Calculated properties

## H6InRb2Rh (Fm-3m)
hybrid DFT (HSE06) results
calculated minimum vertical gap between the valence and conduction bands: 1.47 eV

## Rb3GeS3 (C2/m)
hybrid DFT (HSE06) results
calculated minimum vertical gap between the valence and conduction bands: 3.17 eV

## CuAuCl4 (C2/c)
optB86b-vdW results
calculated minimum vertical gap between the valence and conduction bands: 0.61 eV

## Br3CsNa2 (Immm)
hybrid DFT (HSE06) results
calculated minimum vertical gap between the valence and conduction bands: 5.25 eV